Computed values

According to HSE06, a N2 O1 Zr2(101) slab in I4/mmm (t_film = 3.8 Å) has a valence band maximum below the vacuum level of 5.76 eV.
At the vdW-DF2 level, an atomically thin sheet of Hf2 S8 Ti1 Zr1 in Pm (2-layer) shows a valence band maximum below the vacuum level of 6.33 eV.
At the r2SCAN+U level, a double perovskite Y2NiMnO6(111) slab (outermost layer 3 O, subsurface O, from the bulk band edges) shows a valence band maximum below the vacuum level of 6.55 eV.
At the HSE06 level, an Au1 Cs1 Se1 Te2(010) slab in C2/c (t_film = 13.2 Å) shows a valence band maximum below the vacuum level of 4.41 eV.
At the r2SCAN+rVV10 level, a S2 Sb1(31-1) slab in C2/m (outermost layer S, subsurface Sb, from the bulk band edges) shows a valence band maximum below the vacuum level of 5.35 eV.
At the HSE06 level, the (101) surface of RhSbO4 in I41md (ending in Sb over O, from the bulk band edges) shows a valence band maximum below the vacuum level of 4.95 eV.
According to r2SCAN+U, a Co1 O6 Sr3 Zn1(001) slab in C2/c (outermost layer O, subsurface Co, from the bulk band edges) has a valence band maximum below the vacuum level of 6.25 eV.
At the r²SCAN level, a Ba4 Nb2 O9(0001) slab in P63/m (outermost layer a half layer of Ba, subsurface 3 O, from the bulk band edges) shows a valence band maximum below the vacuum level of 3.48 eV.
At the r²SCAN level, a S2 Zn1(110) slab in Pa-3 (outermost layer S2 Zn1 (out of Zn2S2), subsurface S, from the bulk band edges) shows a valence band maximum below the vacuum level of 5.33 eV.
According to HSE06, a Mg5 P4 Sr1(10-10) slab in P-3m1 (outermost layer a half layer of SrMg, subsurface Mg2P2, from the bulk band edges) has a valence band maximum below the vacuum level of 3.52 eV.
According to r²SCAN, an Al2 Ge2 O7(010) slab in P21/c (t_film = 9.6 Å) has a valence band maximum below the vacuum level of 8.08 eV.
At the r²SCAN level, a Cu3 Se1 Te3 V1(0001) slab in R3m (outermost layer 3 Cu, subsurface Se, from the bulk band edges) shows a valence band maximum below the vacuum level of 5.43 eV.
According to r2SCAN+rVV10, a Lu1 O3 Tm1(01-12) slab in R-3 (remark: 4f levels left out) has a valence band maximum below the vacuum level of 4.91 eV.
At the r²SCAN level, a Ca3 Mo1 O6(11-20) slab in R-3 (outermost layer O (out of CaO2), subsurface 2 Ca, from the bulk band edges) shows a valence band maximum below the vacuum level of 5.09 eV.
At the r²SCAN level, a La11 O24 Y5(001) slab in C2 (outermost layer LaO2, subsurface LaYO2, LaO2, LaO2, Y2O2, LaO2, LaO2 and La2O, from the bulk band edges) shows a valence band maximum below the vacuum level of 4.23 eV.
According to HSE06+D3(BJ), an atomically thin sheet of Mo4 S5 Se5 W1 in Cm (layer count 1) (remark: doubtful) has a valence band maximum below the vacuum level of 6.02 eV.
According to r2SCAN+U, a Cu1 K3 O3(101) slab in P42/mnm has a valence band maximum below the vacuum level of 2.21 eV.
At the r2SCAN+U level, a C2 Ca1 Ni1 O6(10-14) slab in R-3 (outermost layer O, subsurface O and C, from the bulk band edges) shows a valence band maximum below the vacuum level of 6.58 eV.
According to HSE06, an As1 Si1 Te3(0001) slab in R-3 (outermost layer 3 Te, subsurface Si, from the bulk band edges) has a valence band maximum below the vacuum level of 4.95 eV.
At the r2SCAN+U level, the (01-12) surface of MnPtF6 in R-3 (ending in F over 2 F, from the bulk band edges) shows a valence band maximum below the vacuum level of 8.24 eV.
According to HSE06, the (110) surface of Mg2B24C in P-4n2 (ending in 2 B over 2 B and 2 B, from the bulk band edges) has a valence band maximum below the vacuum level of 7.11 eV.
According to HSE06, the (100) surface of Sr2SiO3Cl2 in I4/m (ending in half a plane of Sr4O4Cl2 over Si, from the bulk band edges) has a valence band maximum below the vacuum level of 6.63 eV.
At the HSE06 level, a F3 O2 Re1(001) slab in P21/c (outermost layer O, subsurface O and F, from the bulk band edges) shows a valence band maximum below the vacuum level of 10.20 eV.
At the HSE06 level, the (100) surface of IrP2 in P21/c (ending in P over Ir, from the bulk band edges) shows a valence band maximum below the vacuum level of 5.60 eV.
According to PBEsol, an O1 Sr1 Te1 Zn1(100) slab in Cmc21 (t_film = 4.2 Å) has a valence band maximum below the vacuum level of 5.17 eV.
According to HSE06, an Ag1 Al2 Cu1 S4(103) slab in I-42m (outermost layer a half layer of Ag, subsurface S, from the bulk band edges) has a valence band maximum below the vacuum level of 6.02 eV.
According to r²SCAN, the (110) surface of LaAgW2O8 in C2/m (ending in O over O and LaAgO2, from the bulk band edges) has a valence band maximum below the vacuum level of 6.44 eV.
At the HSE06 level, a C5H3ClCuNS(001) slab in P21/c (outermost layer H, subsurface H, C (out of CH), C (out of CN), Cl (out of CSCl), C, C, CS (out of CSCl), N (out of CN), H (out of CH), Cu and H, from the bulk band edges) shows a valence band maximum below the vacuum level of 4.95 eV.
At the r2SCAN+rVV10 level, the (210) surface of zinc-blende GeSi in F-43m shows a valence band maximum below the vacuum level of 4.86 eV.
According to HSE06, the (100) surface of VOF3 in P21/c (ending in F over O, from the bulk band edges) has a valence band maximum below the vacuum level of 11.24 eV.
According to HSE06, the (11-20) surface of SrB12H12 in P31c (ending in H (out of BH2) over H (out of BH), H, B (out of BH), BH, B, BH (out of BH2) and BH, from the bulk band edges) has a valence band maximum below the vacuum level of 8.58 eV.
According to HSE06, an Ag1 Ge1 O5 Ta1(001) slab in C2/c (outermost layer a half layer of AgGeO, subsurface O, from the bulk band edges) has a valence band maximum below the vacuum level of 8.15 eV.